| Compound | Space group | Theory | Maximum acousto-optic figure of merit M$_{2}$ for longitudinal waves [10⁻¹⁵ s³/kg] | Brillouin figure (n⁷p²/ρv)_max [10⁻⁹ m² s/kg] | Pressure coefficient of the mean refractive index [10⁻³ per GPa] | Highest photoelastic stress coefficient [per TPa] |
|---|---|---|---|---|---|---|
| CaBi4O9 | P2/c | r²SCAN+rVV10 | 10.72 | 434 | 2.87 | 8.05 |